DFT results

With MEAM (force field), we obtain for AlN (space group R3m) a volume of the conventional unit cell (hexagonal axes) of 312.4 Å³ and a number of formula units Z of 15.
With AM05, we obtain for HfO2 (space group P42/nmc) a volume of the conventional unit cell of 65.63 Å³ and a number of atoms in the cell of 6.